Calculated properties

compound  space group  system  theory  remark  result
LaPd2Zn2  I4/mmm  -  r2SCAN meta-GGA  -  surface energy γ of the lowest-energy face in its most stable termination 1.01 J/m²
orthorhombic NdNiC₂  Amm2  (011) surface plane, top layer a half layer of Nd, then C and, on the other side, top layer a half layer of Nd, then Ni  r2SCAN meta-GGA  -  surface energy γ̄ (mean of top and bottom surfaces) 1.85 J/m²; half the trace of the mean surface stress tensor (tensile positive) 0.1 N/m
Sr2CeO4  Pbam  (010) surface, ending in O over Sr, from the bulk band edges  r2SCAN meta-GGA  -  surface ionization potential 4.25 eV
rhombohedral Au₃SbS₃  R3c  (10-11) surface plane  r2SCAN meta-GGA  perhaps lowered by a distortion  specific surface energy 0.44 J/m²
rutile SnO₂  -  P-on-O substitution, at the chemical potential limit most favorable to the defect  r2SCAN with HSE06 band edges  further charges may be stable  E_form at the VBM (q = +1) 3.27 eV; E_form at the VBM (q = 0) 5.96 eV; E_form at the VBM (q = -1) 8.97 eV
y-Y₂Si₂O₇  -  interstitial O  r2SCAN with HSE06 band edges  -  ZPL (e⁻ capture at q = 0) 4.63 eV; reorganization energy for electron capture by the q = 0 defect 4.35 eV
rhombohedral SrSiF  R-3m  -  SevenNet-l3i5 (machine-learned potential)  -  mean atomic volume 20.0 Å³ per atom
cubic TaCoNiGa  F-43m  -  r2SCAN meta-GGA  -  ρ_calc 11.7 g/cc
CoPd4Zn5  P4/mmm  -  r2SCAN meta-GGA  -  PDOS(EF) of cobalt 3d orbitals per eV per atom of Co 0.54; PDOS(EF) of palladium 4d orbitals per eV per atom of Pd 0.21; PDOS(EF) of zinc 3d orbitals per eV per atom of Zn 0.008
monoclinic Fe₃CrV₄O₁₆  C2  -  HSE06 hybrid DFT  -  calculated smallest valence-to-conduction band separation at the same k-point 3.23 eV
rhombohedral BaVCl₆  R-3  120° spin spiral  BLYP  -  total magnetic moment per atom 0.00 μB/atom
trigonal PrCoIrO₆  P312  -  r2SCAN+U shifted to the HSE06 gap  4f levels left out  calculated absorption threshold measured from the band-gap energy 0.15 eV; photon energy at which the direct absorption coefficient reaches 10 μm⁻¹ 2.01 eV; α at 589 nm (direct transitions only) 8.2 per μm; limiting efficiency of a 0.5-micrometre-thick solar cell based on the direct absorption spectrum 22.1 %